compound & symmetry & case & theory & remark & computed band gap [eV] \\
\hline
rhombohedral MnCuS$_2$ & R3m & - & r²SCAN & - & 0.00 \\
Cd2Hg2ZnS5 & R3m & - & GW (G0W0 from r2SCAN) & - & 1.03 \\
ZnVPO6 & Cm & - & M06-SX & - & 4.68 \\
tetragonal Fe$_3$MnSe$_4$ & P$\bar{4}$2m & - & AM05 & - & 0.00 \\
La5AgS8 & I-4 & - & HSE06 & - & 2.34 \\
triclinic Ga$_2$AlInP$_2$Sb$_2$ & P1 & - & MS2 & - & 1.33 \\
BaMgSi & P4/nmm & - & HISS & - & 0.00 \\
triclinic LuRbP$_2$S$_6$ & P$\bar{1}$ & - & HSE06 & - & 3.64 \\
cubic AlKRb$_2$H$_6$ & Fm$\bar{3}$m & - & HSE06 & - & 3.98 \\
cubic GaPdCoMn & F$\bar{4}$3m & - & r²SCAN & - & 0.00 \\
orthorhombic BeZnGeSiN$_4$ & Pmc2$_1$ & - & HSE06 & - & 4.26 \\
orthorhombic GaAg$_5$Mg$_2$ & Pbam & - & r²SCAN & - & 0.00 \\
Ca3Co2Cu2As4 & P-3m1 & - & HSE06 & - & 0.00 \\
Pb3SnS2Se2 & Cmmm & at 6 GPa & r²SCAN & - & 0.00 \\
trigonal Sn$_3$As$_2$Se$_6$ & P$\bar{3}$ & - & HISS & doubtful & 0.60 \\
triclinic C$_{15}$Bi$_2$O$_{15}$W$_3$ & P$\bar{1}$ & - & r2SCAN+rVV10+SOC & - & 1.86 \\